{"compound": "rhombohedral NiMn₂FeO₆", "space_group": "R3", "method": "DFT-r2SCAN", "conventional cell volume (hexagonal axes) [Å³]": 294.9, "number of atoms in the cell": 30}
{"compound": "orthorhombic Al₄O₂(BO₄)(BO₃)", "space_group": "Cmc2₁", "method": "DFT-r2SCAN", "conventional cell volume [Å³]": 601.8, "number of atoms in the cell": 60}
{"compound": "trigonal InAlAs₂", "space_group": "P3m1", "method": "DFT (LDA)", "conventional cell volume [Å³]": 99.43, "number of atoms in the cell": 4}
{"compound": "NaH2N", "space_group": "Pmmn", "method": "DFT-PBEsol", "conventional cell volume (Z = 2) [Å³]": 75.00}
{"compound": "orthorhombic CaIrPtB₂", "space_group": "F222", "method": "DFT-r2SCAN", "conventional cell volume (Z = 8) [Å³]": 596.4, "volume per atom [Å³]": 14.91}
{"compound": "trigonal SiC (silicon carbide)", "space_group": "P3̄m1", "method": "DFT-r2SCAN", "conventional cell volume (12 atoms) [Å³]": 126.6}
{"compound": "triclinic Li₂Ca₂Br₅Cl", "space_group": "P1", "method": "DFT-PBEsol", "conventional cell volume [Å³]": 262.4, "number of formula units Z": 1, "volume per atom [Å³]": 26.24}
{"compound": "tetragonal Nb₂RhNiCu₂Al₂", "space_group": "P4̄m2", "method": "DFT-PBEsol", "conventional cell volume [Å³]": 110.7, "number of formula units Z": 1}
{"compound": "diamond-cubic Ge", "space_group": "Fd-3m", "method": "DFT-r2SCAN", "conventional cell volume (8 atoms) [Å³]": 183.3, "volume per atom [Å³]": 22.91}
{"compound": "orthorhombic AlAgCu", "space_group": "Imma", "method": "EAM (force field)", "conventional cell volume (12 atoms) [Å³]": 193.7, "volume per atom [Å³]": 16.14}
{"compound": "orthorhombic Ni₄AgIn", "space_group": "Cmmm", "method": "DFT-PBEsol", "conventional cell volume [Å³]": 153.9, "number of formula units Z": 2}
{"compound": "tetragonal IrWO₄", "space_group": "I4₁md", "method": "DFT-PBEsol", "conventional cell volume [Å³]": 263.3, "number of formula units Z": 4}